{"compound": "monoclinic CrBi10GdGe12Te36", "space_group": "C2", "method": "r²SCAN+rVV10", "cell volume [Å³]": 4038, "number of formula units Z": 2, "volume per atom [Å³]": 33.65}
{"compound": "monoclinic SiAl6", "space_group": "C2/m", "method": "DFT-PBEsol", "cell volume [Å³]": 221.5, "number of formula units Z": 2}
{"compound": "monoclinic HgCsSbTe3", "space_group": "P21/m", "method": "DFT-r2SCAN", "conventional cell volume [Å³]": 479.5, "number of atoms in the cell": 12}
{"compound": "cubic Be4FeGe", "space_group": "F-43m", "method": "DFT-r2SCAN", "unit cell volume (Z = 4) [Å³]": 208.8}
{"compound": "rhombohedral AuNiIrBa", "space_group": "R3m", "method": "rMS-RPBEl", "unit-cell volume (hexagonal axes, 12 atoms) [Å³]": 278.6, "volume per atom [Å³]": 23.22}
{"compound": "gamma-Ta2Ba4O9", "space_group": "P63/m", "method": "DFT-r2SCAN", "volume of the conventional unit cell [Å³]": 531.9, "number of atoms in the cell": 30, "volume per atom [Å³]": 17.73}
{"compound": "zinc-blende gallium antimonide", "space_group": "F-43m", "method": "DFT-PBEsol", "conventional cell volume (8 atoms) [Å³]": 228.3}
{"compound": "Cd2SeTe", "space_group": "P3m1", "method": "PET-OMat-S (machine-learned potential)", "cell volume V [Å³]": 132.2, "number of atoms in the cell": 4}
{"compound": "cubic In2PtLi", "space_group": "Fm-3m", "method": "DFT-r2SCAN", "conventional cell volume [Å³]": 280.3, "number of formula units Z": 4}
{"compound": "hexagonal WHfN2", "space_group": "P-6m2", "method": "SevenNet-l3i5 (machine-learned potential)", "remark": "doubtful: it relaxed to a cell whose proportions differ from the given one's by over 8%", "unit cell volume [Å³]": 43.90, "number of atoms in the cell": 4}
{"compound": "rhombohedral InFrSe2", "space_group": "R-3m", "method": "MS0", "unit cell volume (hexagonal axes, Z = 3) [Å³]": 378.9}
{"compound": "trigonal Cd6SeTe5", "space_group": "P3m1", "method": "Stillinger-Weber (force field)", "unit cell volume (Z = 1) [Å³]": 394.7}
{"compound": "tetragonal Ir2YB2C", "space_group": "I4/mmm", "method": "DFT-PBEsol", "unit-cell volume (Z = 2) [Å³]": 147.9}
{"compound": "quaternary Heusler CoFeMnSi", "method": "DFT-r2SCAN", "unit cell volume (16 atoms) [Å³]": 172.2}
{"compound": "KAuTe", "space_group": "R3m", "method": "DFT-r2SCAN", "unit cell volume (hexagonal axes) [Å³]": 306.5, "number of formula units Z": 3}
{"compound": "orthorhombic Sc7O2N5", "space_group": "Immm", "method": "DFT-r2SCAN", "conventional cell volume [Å³]": 314.4, "number of atoms in the cell": 28}